Computed values

We ran PBEsol with the coupling to phonons on Ac3Ra (Pm-3m, no. 221) and found that its Sommerfeld coefficient γ is 40.70 mJ/(mol K²).
We ran r2SCAN+rVV10 on zinc telluride (ZnTe) (Cmcm, no. 63) and found that its share of sunlight that a flat surface absorbs is 63 %, its plasmonic quality −ε1/ε2 at 633 nm is 0.00, its reflectance at 633 nm is 34 %, its transmittance of daylight through a film 10 nm thick is 41 % and its contrast of the reflectance between polarisations at 633 nm is 7 points.
We ran LDA on Cu3Au-type Ir3Zr (remark: without LO-TO splitting) and found that its top optical phonon is 216 cm⁻¹.
When ScKBr4 (P2/c, no. 13) is calculated with r2SCAN, the calculated least direct gap is 3.50 eV.